With DFT (r2SCAN), we obtain for ErFe4B in P6/mmm a total magnetic moment without the 4f contribution of 8.38 μB per formula unit, a magnetisation excluding the 4f contribution of 1.26 T and a degree of spin polarisation at the Fermi energy in per cent (4f moments omitted) of -9.
With r2SCAN+U, we obtain for NdCdCr₂O₈ in I4̄m2 a total magnetic moment without the 4f contribution of 0.00 μB per formula unit.